DFT-r2SCAN predicts that tetragonal Fe₄YAs₂ in P4₂/mnm has an Y-site V_zz of 1.76 ×10²¹ V/m², an EFG asymmetry parameter η at the Y site of 0.28, a Fe-site V_zz of 1.70 ×10²¹ V/m², an EFG asymmetry parameter η at the Fe site of 0.15, an As-site V_zz of 4.27 ×10²¹ V/m² and an EFG asymmetry parameter η at the As site of 0.37.